Formula	Space group	Theory	Unit cell volume (3 atoms) [Å³]
Pd₂Pt	P3̄m1	DFT-r2SCAN	45.18